Formula & Symmetry & Theory & Result \\
\hline
Cu2ZnGeS3Te & Aem2, #39 & GGA-PBEsol & unit cell volume (32 atoms) 641.7 Å³ \\
La3Pt3InGa2 & Amm2, #38 & MACE-MPA-0 (machine-learned potential) & unit cell volume 410.7 Å³; number of formula units Z 2 \\
Co2MnFeS4 & I-4, #82 & r²SCAN & unit cell volume 302.4 Å³; number of formula units Z 2 \\
Fe3Ge4As3 & R-3m, #166 & r²SCAN & unit cell volume (hexagonal axes, 60 atoms) 867.6 Å³ \\
C5H4N2O3Se2 & P-1, #2 & r2SCAN+D3(BJ) & unit cell volume (Z = 2) 372.8 Å³ \\
AlU3O6(OH)6 & R-3, #148 & r2SCAN+U & unit cell volume (hexagonal axes) 1493 Å³; number of atoms in the cell 132 \\
ordered Cd0.5Zn0.5Te & P3m1, #156 & PET-OMat-S (machine-learned potential) & unit cell volume 131.5 Å³; number of atoms in the cell 4; volume per atom 32.89 Å³ \\
Ga4As3Bi & P-43m, #215 & HSE & unit cell volume 198.6 Å³; number of formula units Z 1; volume per atom 24.83 Å³ \\
MgTi4C3 & R-3m, #166 & r²SCAN & unit cell volume (hexagonal axes, 24 atoms) 307.0 Å³; volume per atom 12.79 Å³ \\
Ni2Fe2Pd3 & Cm, #8 & SevenNet-l3i5 (machine-learned potential) & unit cell volume 184.4 Å³; number of formula units Z 2 \\
La2Cu3Al4Ge & P-4m2 & PET-OMat-S (machine-learned potential) & unit cell volume 191.7 Å³; number of formula units Z 1 \\
indium & I4_1/amd, #141 & r²SCAN & unit cell volume 110.0 Å³; number of atoms in the cell 4 \\
ordered CsSnBr0.5Cl2.5 & Pmc2_1, #26 & r2SCAN+rVV10 & unit cell volume 688.0 Å³; number of atoms in the cell 20 \\
Ru2Rh2NiAl5 & P4mm & r²SCAN & unit cell volume 129.5 Å³; number of atoms in the cell 10; volume per atom 12.95 Å³ \\
Ga2SbN2As & P3m1, #156 & GGA-PBEsol & unit cell volume 102.5 Å³; number of formula units Z 1 \\
SrSnN2 & I-42d, #122 & rSCAN & unit cell volume (Z = 4) 272.5 Å³ \\